DFT results

HfVSe3Te (Cm) was studied in rVV10, where its unit cell volume (12 atoms) equals 302.5 Å³.
CaCu2 (P6/mmm) was studied in r2SCAN, where its cell volume V equals 57.96 Å³, its number of formula units Z equals 1 and its volume per atom equals 19.32 Å³.
Within GFN1-xTB (tight binding), B20 CoSi (P213) is found to have a unit-cell volume of 91.94 Å³, a number of formula units Z of 4 and a volume per atom of 11.49 Å³.
Within r2SCAN, Sr2InAuN2 (P4mm) is found to have a volume of the unit cell (Z = 1) of 116.3 Å³.
Within SCAN+rVV10, Rb2Li2MgZnSe4 (C222) is found to have a unit-cell volume of 494.2 Å³, a number of formula units Z of 2 and a volume per atom of 24.71 Å³.
Within r2SCAN, NiPd2O4 (Cmmm) is found to have a volume of the conventional unit cell of 162.2 Å³ and a number of formula units Z of 2.
Within AM05, ZnPd2Cu (Fm-3m) is found to have a volume of the conventional unit cell of 212.3 Å³, a number of formula units Z of 4 and a volume per atom of 13.27 Å³.
Within optB88-vdW, Co2NiSi6 (P-3m1) is found to have a volume of the conventional unit cell (9 atoms) of 117.2 Å³ and a volume per atom of 13.02 Å³.
WC-type TaC was studied in PET-MAD-S 1.6 (machine-learned potential), where its conventional cell volume (Z = 1) equals 23.11 Å³.
RbCrH4 (P4/mmm) was studied in r2SCAN, where its unit-cell volume (Z = 1) equals 75.30 Å³.
Sr2NiReO6 (Fm-3m) was studied in PBEsol, where its unit cell volume equals 478.9 Å³ and its number of formula units Z equals 4.
Within r2SCAN, spinel CoFe2O4 is found to have a volume of the conventional unit cell (56 atoms) of 601.7 Å³.
Within rVV10, HfWS3Se (R3m) is found to have a conventional cell volume (hexagonal axes) of 378.8 Å³ and a number of formula units Z of 3.
Within HSE06, Mg3V2O8 (Cmce) is found to have a unit cell volume (52 atoms) of 572.0 Å³.
CsRbHgGeSe4 (I222) was studied in HSE12, where its unit cell volume (Z = 2) equals 513.6 Å³ and its volume per atom equals 32.10 Å³.
Ga6AlInN8 (Cm) was studied in GFN1-xTB (tight binding), where its volume of the unit cell (32 atoms) equals 426.9 Å³.
Within PET-MAD-S 1.6+D3(BJ) (machine-learned potential), C3H3N7O3 (P-1) is found to have a unit cell volume of 343.2 Å³ and a number of atoms in the cell of 32.
Within HISS, MgAlGaSnAs4 (I-4) is found to have a unit-cell volume of 396.1 Å³, a number of atoms in the cell of 16 and a volume per atom of 24.76 Å³.
Within r2SCAN, TaV4Mo5 (P4/mmm) is found to have a conventional cell volume of 147.8 Å³ and a number of atoms in the cell of 10.
Within r²SCAN+D3(BJ), PtPd2Te3Se3 (R3) is found to have a volume of the unit cell (hexagonal axes, 27 atoms) of 596.0 Å³.
Within HSE06, WVSi4 (P4/nmm) is found to have a cell volume V of 155.1 Å³ and a number of formula units Z of 2.
Within HSE06, SrCaNF (R3m) is found to have a unit-cell volume (hexagonal axes) of 206.5 Å³ and a number of atoms in the cell of 12.
Within r2SCAN, Sc2Mg (Cmcm) is found to have a unit cell volume of 286.5 Å³, a number of formula units Z of 4 and a volume per atom of 23.87 Å³.
AgNi2Cu3 (P6/mmm) was studied in r2SCAN, where its cell volume V (Z = 1) equals 77.32 Å³ and its volume per atom equals 12.89 Å³.
Within PET-OMAD-S (machine-learned potential), YLuVAsO8 (I-4m2) is found to have a unit cell volume of 314.0 Å³, a number of formula units Z of 2 and a volume per atom of 13.09 Å³.
TiO2 (Fd-3m) was studied in rigid-ion Morse (force field), where its conventional cell volume (Z = 8) equals 558.6 Å³ and its volume per atom equals 23.28 Å³.
Rb2MnCl5Br (I4mm) was studied in r²SCAN+rVV10, where its unit cell volume (Z = 2) equals 477.5 Å³.
Sc3Cu2Ag (P4/mmm) was studied in r2SCAN, where its unit cell volume equals 107.5 Å³, its number of formula units Z equals 1 and its volume per atom equals 17.92 Å³.
Within EAM (force field), Zr5Al3 (I4/mcm) is found to have a conventional cell volume (32 atoms) of 688.8 Å³ and a volume per atom of 21.53 Å³.
Within SevenNet-0 (machine-learned potential), LaCoAgSi2 (F222) is found to have a unit-cell volume of 365.3 Å³, a number of atoms in the cell of 20 and a volume per atom of 18.26 Å³.
Within HSE06, ZrNiSi3 (P2/m) is found to have a unit cell volume of 148.1 Å³, a number of formula units Z of 2 and a volume per atom of 14.81 Å³.
Within r²SCAN+rVV10, Se (P3121) is found to have a volume of the unit cell of 80.57 Å³, a number of atoms in the cell of 3 and a volume per atom of 26.86 Å³.